Crystal  Symmetry  Functional  Refractive index for 589 nm light polarised parallel to the a-axis  Real part of the refractive index for E ∥ b at 589 nm  c-axis refractive index at 589 nm
Zn2MnBr6  Ibam  r2SCAN+U+rVV10 shifted to the HSE06 gap  1.91  1.87  1.87
LiPaSnS4  Imma  r2SCAN+rVV10 shifted to the HSE06 gap  2.74  3.19  2.98